Crystal; Symmetry; Theory; Result
Er₂SnTe; I4₁/amd; r²SCAN+rVV10; "conventional cell volume (16 atoms) 458.2 Å³; volume per atom 28.64 Å³"
VPb2I6; C2/m; r²SCAN+rVV10; "volume of the unit cell 711.5 Å³; number of formula units Z 2; volume per atom 39.53 Å³"